Crystal & Symmetry & Method & Result \\
\hline
La2Ir3PtGe4 & P-4m2 & r2SCAN & plasma frequency 3.81 eV; rms Fermi velocity 4.66 ×10⁵ m/s; resistivity times mean free path 16.8 ×10⁻¹⁶ Ω m²; lowest plasma frequency 1.78 eV; highest plasma frequency 4.49 eV; resistivity times mean free path along best axis 12.1 ×10⁻¹⁶ Ω m² \\
rhombohedral ordered CuTe0.5Se0.5 & R3m & r2SCAN & plasma frequency 5.24 eV; rms Fermi velocity 5.42 ×10⁵ m/s; resistivity times mean free path 10.1 ×10⁻¹⁶ Ω m²; lowest plasma frequency 4.82 eV; highest plasma frequency 5.44 eV; resistivity times mean free path along best axis 9.42 ×10⁻¹⁶ Ω m² \\
orthorhombic TbRu2CP & Cmcm & r2SCAN & plasma frequency 3.21 eV; rms Fermi velocity 4.38 ×10⁵ m/s; resistivity times mean free path 21.9 ×10⁻¹⁶ Ω m²; lowest plasma frequency 2.58 eV; highest plasma frequency 4.00 eV; resistivity times mean free path along best axis 14.4 ×10⁻¹⁶ Ω m² \\
Ba2AgZn3In4 & P-4m2 & r2SCAN & plasma frequency 4.64 eV; rms Fermi velocity 6.73 ×10⁵ m/s; resistivity times mean free path 16.2 ×10⁻¹⁶ Ω m²; lowest plasma frequency 4.00 eV; highest plasma frequency 4.93 eV; resistivity times mean free path along best axis 14.0 ×10⁻¹⁶ Ω m² \\
cubic GdMg3 & Fm-3m & r2SCAN & plasma frequency 2.94 eV; rms Fermi velocity 4.79 ×10⁵ m/s; resistivity times mean free path 28.5 ×10⁻¹⁶ Ω m² \\
orthorhombic La2Pd3Si5 & Ibam & r2SCAN & plasma frequency 3.29 eV; rms Fermi velocity 5.28 ×10⁵ m/s; resistivity times mean free path 25.5 ×10⁻¹⁶ Ω m²; lowest plasma frequency 2.44 eV; highest plasma frequency 4.03 eV; resistivity times mean free path along best axis 17.9 ×10⁻¹⁶ Ω m² \\
cubic EuPt4Hg & F-43m & r2SCAN & plasma frequency 3.65 eV; rms Fermi velocity 3.34 ×10⁵ m/s; resistivity times mean free path 13.9 ×10⁻¹⁶ Ω m² \\
orthorhombic TiTaSi & Fddd & r2SCAN & plasma frequency 3.20 eV; rms Fermi velocity 3.03 ×10⁵ m/s; resistivity times mean free path 15.6 ×10⁻¹⁶ Ω m²; lowest plasma frequency 2.05 eV; highest plasma frequency 3.95 eV; resistivity times mean free path along best axis 11.2 ×10⁻¹⁶ Ω m² \\
hexagonal Ca2Mg6In3 & P-62m & r2SCAN & plasma frequency 3.90 eV; rms Fermi velocity 5.79 ×10⁵ m/s; resistivity times mean free path 19.8 ×10⁻¹⁶ Ω m²; lowest plasma frequency 3.26 eV; highest plasma frequency 4.93 eV; resistivity times mean free path along best axis 12.3 ×10⁻¹⁶ Ω m² \\
trigonal SrCaCd2Pb2 & P3m1 & r2SCAN & plasma frequency 1.19 eV; rms Fermi velocity 4.09 ×10⁵ m/s; resistivity times mean free path 153 ×10⁻¹⁶ Ω m²; lowest plasma frequency 0.87 eV; highest plasma frequency 1.32 eV; resistivity times mean free path along best axis 128 ×10⁻¹⁶ Ω m² \\
rhombohedral Ti8C5 & R-3m & r2SCAN & plasma frequency 1.95 eV; resistivity times mean free path 34.1 ×10⁻¹⁶ Ω m²; lowest plasma frequency 1.90 eV; highest plasma frequency 1.97 eV; resistivity times mean free path along best axis 33.0 ×10⁻¹⁶ Ω m² \\
tetragonal Sm2Re3Si5 & P4/mnc & r2SCAN & plasma frequency 1.85 eV; rms Fermi velocity 2.55 ×10⁵ m/s; resistivity times mean free path 39.4 ×10⁻¹⁶ Ω m²; lowest plasma frequency 1.15 eV; highest plasma frequency 2.75 eV; resistivity times mean free path along best axis 18.6 ×10⁻¹⁶ Ω m² \\